Calculated properties

formula; symmetry; functional; result
Hf2Zr6Ta2O21; Ima2; DFT-r2SCAN; "cell volume V (Z = 4) 1355 Å³; volume per atom 10.93 Å³"
KNaCaSn; F-43m; optB88-vdW; "volume of the unit cell 484.9 Å³; number of formula units Z 4"
ZnSiBi2; R3m; DFT-PBE; unit cell volume (hexagonal axes, Z = 3) 383.3 Å³
Ta2VN3; P-62m; DFT-PBE; "unit cell volume 65.08 Å³; number of atoms in the cell 6"